According to vdW-DF-cx, oldhamite (calcium sulphide) has a volume of the unit cell (Z = 4) of 179.8 Å³.
At the r²SCAN+U level, NiAlF5 (space group Immm) shows a volume of the unit cell (14 atoms) of 158.8 Å³ and a volume per atom of 11.34 Å³.
At the rVV10 level, C5BCl2MnO5 (space group Fdd2) shows a volume of the unit cell of 1851 Å³ and a number of formula units Z of 8.
At the SevenNet-l3i5 (machine-learned potential) level, PdO2 (palladium(IV) oxide) (space group Pa-3) shows a volume of the unit cell of 140.5 Å³ and a number of atoms in the cell of 12.
At the r²SCAN level, Sr2Pt3GaSn4 (space group P-4m2) shows a volume of the unit cell (Z = 1) of 234.8 Å³ and a volume per atom of 23.48 Å³.
At the r²SCAN+rVV10 level, KNa2Bi3 (space group Pmmm) shows a volume of the unit cell (Z = 2) of 363.8 Å³.
According to MACE-MPA-0 (machine-learned potential), WTi2O6 (space group C2) (remark: doubtful: it relaxed to a cell whose proportions differ from the given one's by over 8%) has a volume of the unit cell (18 atoms) of 378.7 Å³.
At the MACE-MPA-0+D3(BJ) (machine-learned potential) level, LiH2N (space group P-421m) shows a volume of the unit cell (8 atoms) of 59.13 Å³.
According to GGA-PBEsol, TiAl (space group Pnma) has a volume of the unit cell of 126.5 Å³ and a number of atoms in the cell of 8.
According to r²SCAN+U, PbO (lead monoxide) (space group P4/nmm) has a volume of the unit cell (4 atoms) of 84.80 Å³.
At the r²SCAN+U level, Cu5SnO4(BO3)2 (space group P21/c) shows a volume of the unit cell of 740.2 Å³ and a number of formula units Z of 4.
According to HISS, BeZn3STe3 (space group R3m) has a volume of the unit cell (hexagonal axes) of 590.9 Å³ and a number of formula units Z of 3.
According to r²SCAN, NdYSc2O6 (space group P21/m) has a volume of the unit cell (Z = 2) of 252.4 Å³.
According to GGA-PBEsol, Mg2Ge2S3Se (space group R-3m) has a volume of the unit cell (hexagonal axes) of 457.0 Å³ and a number of formula units Z of 3.
According to r²SCAN, Ti2TaGe2Si4 (space group C222) has a volume of the unit cell of 264.6 Å³ and a number of atoms in the cell of 18.
According to PBE+U, Ti3In2MnO9 (space group C2/m) has a volume of the unit cell (60 atoms) of 779.4 Å³.
At the EAM (force field) level, Ag3Cu5 (space group Cmmm) shows a volume of the unit cell of 228.6 Å³ and a number of formula units Z of 2.
According to GGA-PBEsol, InAlPAs (space group P2221) has a volume of the unit cell (8 atoms) of 192.2 Å³.
At the rev-vdW-DF2 level, CaTlSCl (space group R3m) shows a volume of the unit cell (hexagonal axes) of 332.5 Å³ and a number of atoms in the cell of 12.
At the LDA level, Rb2SiH5F (space group I4mm) shows a volume of the unit cell (Z = 2) of 246.9 Å³.
At the r²SCAN level, RuBe2 (space group P63/mmc) shows a volume of the unit cell of 113.5 Å³, a number of formula units Z of 4 and a volume per atom of 9.460 Å³.
According to r²SCAN, wurtzite BeTe (space group P63mc) has a volume of the unit cell (Z = 2) of 90.81 Å³.
At the r²SCAN level, Mg4SSe2Te (space group Pmm2) shows a volume of the unit cell (8 atoms) of 216.1 Å³.
According to OFR2, HfNbMo2 (space group P4/mmm) has a volume of the unit cell (4 atoms) of 68.35 Å³ and a volume per atom of 17.09 Å³.
At the PBE+D3(BJ) level, ScTaSb2Cl2 (space group P2/m) shows a volume of the unit cell of 137.8 Å³ and a number of formula units Z of 1.
According to GGA-PBEsol, La5Lu3Si8O28 (space group P1) has a volume of the unit cell (44 atoms) of 566.8 Å³ and a volume per atom of 12.88 Å³.
According to r²SCAN, FePdAs (space group P21/m) has a volume of the unit cell (6 atoms) of 87.84 Å³ and a volume per atom of 14.64 Å³.
According to r²SCAN+rVV10, Ag3GeTe4 (space group I-42m) has a volume of the unit cell (16 atoms) of 488.5 Å³.
According to r²SCAN, Co5AlTe2 (space group I4/mmm) has a volume of the unit cell (16 atoms) of 280.8 Å³ and a volume per atom of 17.55 Å³.
According to r²SCAN, ThPd (space group Pnma) has a volume of the unit cell of 195.3 Å³, a number of atoms in the cell of 8 and a volume per atom of 24.42 Å³.
At the GGA-PBEsol level, NaCuSe (space group P-6m2) shows a volume of the unit cell (Z = 1) of 60.36 Å³.
According to GGA-PBEsol, HfCo5 (space group F-43m) has a volume of the unit cell (Z = 4) of 288.0 Å³.